Cu2Mo(NH3)4(CN)8 in No. 43 / r²SCAN+rVV10 / E above hull 269 meV/atom / cohesion energy 4.59 eV per atom / crystal density 2.02 g cm⁻³
MgMnGa4Se8 in No. 81, T/K = 600 / r²SCAN+rVV10 / median mean free path (MFP) of heat-conducting phonons 43 nm / median group velocity vg of the heat carriers 2.1 km/s / thermal-conductivity-weighted median phonon lifetime 18 ps
NaNi30Zn20InGe4 in No. 12 / r²SCAN / compression modulus 163 GPa
ZnTl2Se4 in No. 82 / r²SCAN / min. optical phonon freq. at Γ (imag. as negative) 48.82 cm⁻¹ / κl,avg (300 K) 2.487 W m⁻¹ K⁻¹ / κL perpendicular to c at 300 K 2.508 W m⁻¹ K⁻¹ / lattice thermal conductivity parallel to c (300 K) 2.445 W m⁻¹ K⁻¹ / orientation-averaged phonon thermal conductivity at 300 K for isotopically pure material 2.509 W m⁻¹ K⁻¹
MgCrV(PO4)2F2 in P1 / r²SCAN+U shifted to the HSE06 gap / energy at which direct absorption first reaches 1 per micrometre 4.39 eV / theoretical excess of the optical onset over the energy gap 1.11 eV / energy at which direct absorption first reaches 10 per micrometre 6.25 eV / direct absorption coefficient at 589 nm 0.00 per μm / ideal solar cell efficiency for a 0.5 μm thick absorber with direct absorption only 0.8 %
Lu4(Te4O10)(SO4)4 in No. 2 / r²SCAN / E_f -2.1 eV per atom
CuP2S6 in C2/c / r²SCAN / EFG Vzz (Cu) 4.69 ×10²¹ V/m² / EFG asymmetry parameter η at the Cu site 0.05 / absolute value of eQV_zz/h at the copper nucleus 25.0 MHz / highest ν_NQR(Cu) 12.5 MHz / EFG Vzz (P) -3.59 ×10²¹ V/m² / EFG asymmetry parameter η at the P site 0.75
MgBe5S2Te4 in No. 156, ε_[0001] = -3%, uniaxial / GGA-PBEsol / volume per atom 21 Å³ per atom
NbIr in No. 51 / r²SCAN / single-crystal elastic constant C44 66.9 GPa / single-crystal elastic constant C55 64.8 GPa / single-crystal elastic constant C66 87.9 GPa
AuAsS in No. 29 / r²SCAN+rVV10 / B/G 2.22 / longitudinal wave velocity 3.12 km/s / shear wave velocity 1.65 km/s / Debye-averaged speed of sound 1.85 km/s / T_Debye 197 K / κ_min 0.46 W m⁻¹ K⁻¹
SrCrN3 in No. 63 / r²SCAN / magnetic moment per atom 0.2 μB per atom
PdAu3Sn6 in No. 156, -0.8% biaxial strain parallel to (0001) / SevenNet-0 (machine-learned potential) / volume per atom 24 Å³ per atom